Computed values

Compound  Space group  Case  Method  Result
Li2TlAlO4 (lithium thallium aluminum oxide)  #121  -  r2SCAN  energy above hull 37 meV/atom; cohesive energy 4.61 eV/atom; density 5.59 g/cm³; formation energy with spin-orbit coupling -2.079 eV/atom
NaYO2 (sodium yttrium oxide)  #15  temperature: 300 K  r2SCAN  frequency below which heat is carried in 100 nm grains (50%) 88 cm-1; frequency below which heat is carried in 100 nm grains (90%) 260 cm-1
Na2CuBr4 (sodium copper bromide)  #12  -  r2SCAN+rVV10  net moment 0.00 μB/atom
GaBO3  #62  -  r2SCAN  mean Bader basin volume (Ga) 6.9 Å³; mean Bader basin volume (B) 1.4 Å³; mean Bader basin volume (O) 12.0 Å³